DFT results

orthorhombic O4 Sb1 Sc1 (Cmmm) / r2SCAN / highest phonon frequency 837 cm-1 / highest longitudinal phonon frequency at gamma 837 cm-1 / mean phonon frequency 395 cm-1 / Debye temperature of the mean phonon frequency 757 K / widest phonon gap 0 cm-1 / zero point energy 73.4 meV/atom
Y2MoO6 (I41/acd) / r2SCAN / highest phonon frequency 916 cm-1 / mean phonon frequency 362 cm-1 / Debye temperature of the mean phonon frequency 695 K / widest phonon gap 122 cm-1 / zero point energy 67.4 meV/atom / isochoric specific heat at 298 K 0.462 J/(g K)
rhombohedral F6 Pd1 Ru1 (R-3) / r2SCAN / highest phonon frequency 647 cm-1 / highest longitudinal phonon frequency at gamma 647 cm-1 / mean phonon frequency 288 cm-1 / Debye temperature of the mean phonon frequency 552 K / widest phonon gap 44 cm-1 / zero point energy 53.5 meV/atom
orthorhombic O3 Sc1 Y1 (Ibca) / r2SCAN / highest phonon frequency 679 cm-1 / highest longitudinal phonon frequency at gamma 679 cm-1 / mean phonon frequency 344 cm-1 / Debye temperature of the mean phonon frequency 660 K / widest phonon gap 0 cm-1 / zero point energy 63.9 meV/atom
cubic Cu1 Pt7 (Fm-3m) / r2SCAN / highest phonon frequency 206 cm-1 / mean phonon frequency 124 cm-1 / Debye temperature of the mean phonon frequency 238 K / widest phonon gap 0 cm-1 / zero point energy 23.1 meV/atom / isochoric specific heat at 298 K 0.135 J/(g K)
triclinic C4H16B2N2 (P-1) / r²SCAN+rVV10 / highest phonon frequency 3143 cm-1 / mean phonon frequency 1318 cm-1 / Debye temperature of the mean phonon frequency 2528 K / widest phonon gap 931 cm-1 / zero point energy 245.1 meV/atom / isochoric specific heat at 298 K 1.60 J/(g K)
wurtzite CdS (P63mc) / r²SCAN+rVV10 / highest phonon frequency 302 cm-1 / mean phonon frequency 175 cm-1 / Debye temperature of the mean phonon frequency 336 K / widest phonon gap 86 cm-1 / zero point energy 32.6 meV/atom / isochoric specific heat at 298 K 0.320 J/(g K); vs experiment: Debye temperature = 215 K (wurtzite, calorimetric, low-temperature limit)
orthorhombic Ca1 Cu1 O2 (Cmcm) / r2SCAN / highest phonon frequency 662 cm-1 / highest longitudinal phonon frequency at gamma 660 cm-1 / mean phonon frequency 305 cm-1 / Debye temperature of the mean phonon frequency 584 K / zero point energy 56.6 meV/atom
monoclinic Na1 O2 V1 (C2/m) / r²SCAN+U / highest phonon frequency 652 cm-1 / highest longitudinal phonon frequency at gamma 652 cm-1 / mean phonon frequency 345 cm-1 / Debye temperature of the mean phonon frequency 662 K / widest phonon gap 0 cm-1 / zero point energy 64.2 meV/atom
trigonal Ca2 P2 Sr1 (P-3m1) / r²SCAN+rVV10 / highest phonon frequency 341 cm-1 / highest longitudinal phonon frequency at gamma 341 cm-1 / mean phonon frequency 180 cm-1 / Debye temperature of the mean phonon frequency 344 K / widest phonon gap 0 cm-1 / zero point energy 33.4 meV/atom
orthorhombic ordered TlTe0.5S1.5 (Pnma) / r²SCAN+rVV10 / highest phonon frequency 349 cm-1 / mean phonon frequency 128 cm-1 / Debye temperature of the mean phonon frequency 245 K / widest phonon gap 82 cm-1 / zero point energy 23.8 meV/atom / isochoric specific heat at 298 K 0.226 J/(g K)
monoclinic C5H4CoNO3P (P21/c) / r²SCAN+rVV10 / highest phonon frequency 3251 cm-1 / mean phonon frequency 932 cm-1 / Debye temperature of the mean phonon frequency 1789 K / widest phonon gap 1527 cm-1 / zero point energy 173.4 meV/atom / isochoric specific heat at 298 K 0.776 J/(g K)